Calculated properties

formula & symmetry & theory & C$_{V}$,m at 50 K [J/(mol K)] & C$_{V}$,m at 100 K [J/(mol K)] & C$_{V}$,m at 200 K [J/(mol K)] & C$_{V}$,m at 298 K [J/(mol K)] & C$_{V}$,m at 600 K [J/(mol K)] & C$_{V}$,m at 1000 K [J/(mol K)] \\
\hline
gallium chromium sulfide GaCrS$_{3}$ & Pnma, no. 62 & r²SCAN & 19.5 & 53.5 & 95.0 & 109.5 & 120.5 & 123.0 \\
Mo3Te4 & R-3 & r²SCAN & 62.3 & 120.4 & 156.8 & 166.6 & 172.2 & 173.6 \\
Cd$_{2}$FeGeO$_{4}$ & P1, no. 1 & r2SCAN+U & 47.2 & 94.4 & 142.4 & 165.6 & 188.8 & 195.2 \\
ordered MgSe$_{0.5}$S$_{0.5}$ & P$\bar{4}$m2, no. 115 & r²SCAN & 10.8 & 24.6 & 39.8 & 44.8 & 48.6 & 49.4 \\
Bi$_{2}$SeS$_{2}$ & R$\bar{3}$m, no. 166 & r2SCAN+rVV10 & 55.0 & 91.5 & 114.0 & 119.5 & 123.5 & 124.0 \\
MgGeF4 & C2 & r2SCAN+rVV10 & 27.6 & 61.8 & 105.6 & 125.4 & 142.8 & 147.0 \\
K2Al2Si3O10 & Fdd2 & r²SCAN & 63 & 126 & 216 & 279 & 367 & 401 \\
magnesium mercury cadmium telluride MgHg$_{2}$CdTe$_{4}$ & I$\bar{4}$2m, no. 121 & r2SCAN+rVV10 & 107.2 & 158.4 & 186.4 & 193.6 & 197.6 & 199.2 \\
BaPd(PO$_{4}$)$_{2}$ & R$\bar{3}$, no. 148 & r²SCAN & 35 & 84 & 155 & 199 & 260 & 283 \\
YRu2Ge2 & I4/mmm & r²SCAN & 32.5 & 74.5 & 107.0 & 116.0 & 122.5 & 124.0 \\
Ca$_{3}$PI$_{3}$ & I4$_{1}$32, no. 214 & r2SCAN+rVV10 & 72.8 & 125.3 & 158.2 & 166.6 & 172.9 & 173.6 \\
SrYAgTe$_{2}$S & Cmcm, no. 63 & r2SCAN+rVV10 & 69.0 & 115.2 & 139.2 & 144.6 & 148.2 & 149.4 \\
MnP-type PdSi & Pnma & r²SCAN & 10.6 & 26.2 & 40.8 & 45.4 & 48.6 & 49.4 \\
manganese gold oxide MnAuO$_{3}$ & P2$_{1}$/m, no. 11 & r2SCAN+U & 16.0 & 39.5 & 73.0 & 93.0 & 114.5 & 121.0 \\
cadmium beryllium selenide CdBeSe$_{2}$ & Pna2$_{1}$, no. 33 & r²SCAN & 30.0 & 56.4 & 79.6 & 88.8 & 96.8 & 98.8 \\
CuCd$_{2}$(PO$_{4}$)$_{2}$ & P$\bar{1}$, no. 2 & r²SCAN & 47 & 105 & 178 & 222 & 285 & 308 \\